Simulation summary

formula; symmetry; theory; result
rhombohedral Na4CrIr3S8; R-3m, No. 166; r²SCAN; "principal EFG component V_zz at the Cr site 2.08 ×10²¹ V/m²; chromium electric field gradient (EFG) asymmetry parameter 0.01; magnitude of the Cr quadrupole coupling constant 7.53 MHz; max. NQR freq. (Cr) 3.77 MHz"
monoclinic Ti5Nb2Mo5; C2/m, No. 12; r²SCAN; "principal EFG component V_zz at the Nb site 2.91 ×10²¹ V/m²; niobium electric field gradient (EFG) asymmetry parameter 0.34; magnitude of the Nb quadrupole coupling constant 22.5 MHz; max. NQR freq. (Nb) 3.72 MHz"
CaPt4Al6; P-6m2; r²SCAN; "principal EFG component V_zz at the Ca site -1.68 ×10²¹ V/m²; calcium electric field gradient (EFG) asymmetry parameter 0.00; magnitude of the Ca quadrupole coupling constant 1.66 MHz; max. NQR freq. (Ca) 0.355 MHz"
monoclinic Cs6Au2ClF3; C2/m, No. 12; r2SCAN+rVV10; "principal EFG component V_zz at the Cl site 0.68 ×10²¹ V/m²; chlorine electric field gradient (EFG) asymmetry parameter 0.07; magnitude of the Cl quadrupole coupling constant 1.35 MHz; max. NQR freq. (Cl) 0.675 MHz"
monoclinic HfFe5P3; P21/m, No. 11; r²SCAN; "principal EFG component V_zz at the Hf site -5.41 ×10²¹ V/m²; hafnium electric field gradient (EFG) asymmetry parameter 0.47; magnitude of the Hf quadrupole coupling constant 441 MHz; max. NQR freq. (Hf) 92.3 MHz"
BaAg3F12; R-3c; r²SCAN; "principal EFG component V_zz at the Ag site -14.8 ×10²¹ V/m²; silver electric field gradient (EFG) asymmetry parameter 0.13; principal EFG component V_zz at the Ba site 4.84 ×10²¹ V/m²; barium electric field gradient (EFG) asymmetry parameter 0.00; magnitude of the Ba quadrupole coupling constant 27.6 MHz; max. NQR freq. (Ba) 13.8 MHz"
Ba2InSbS5; Cmc21; r2SCAN+rVV10; "principal EFG component V_zz at the In site 6.67 ×10²¹ V/m²; indium electric field gradient (EFG) asymmetry parameter 0.64; magnitude of the In quadrupole coupling constant 125 MHz; max. NQR freq. (In) 20.0 MHz; principal EFG component V_zz at the Sb site -17.4 ×10²¹ V/m²; antimony electric field gradient (EFG) asymmetry parameter 0.01"
W3Ni2Ir2; Cmmm; r²SCAN; "principal EFG component V_zz at the Ni site 4.67 ×10²¹ V/m²; nickel electric field gradient (EFG) asymmetry parameter 0.16; magnitude of the Ni quadrupole coupling constant 18.3 MHz; max. NQR freq. (Ni) 9.17 MHz"
Ba2CdRuO6; C2/m; r²SCAN; "principal EFG component V_zz at the Ba site -0.76 ×10²¹ V/m²; barium electric field gradient (EFG) asymmetry parameter 0.87; magnitude of the Ba quadrupole coupling constant 4.33 MHz; max. NQR freq. (Ba) 2.42 MHz; principal EFG component V_zz at the Cd site 0.26 ×10²¹ V/m²; cadmium electric field gradient (EFG) asymmetry parameter 0.25"
tetragonal Nb5In; P4/mmm, No. 123; r²SCAN; "principal EFG component V_zz at the In site -5.68 ×10²¹ V/m²; indium electric field gradient (EFG) asymmetry parameter 0.00; magnitude of the In quadrupole coupling constant 106 MHz; max. NQR freq. (In) 17.7 MHz"
LiCa2CeTe4; P2/m; r2SCAN+rVV10; "principal EFG component V_zz at the Li site 0.018 ×10²¹ V/m²; lithium electric field gradient (EFG) asymmetry parameter 0.26; magnitude of the Li quadrupole coupling constant 0.017 MHz; max. NQR freq. (Li) 0.009 MHz"
tetragonal Y4RuRh2; I4/mmm, No. 139; r²SCAN; "principal EFG component V_zz at the Rh site -5.19 ×10²¹ V/m²; rhodium electric field gradient (EFG) asymmetry parameter 0.76"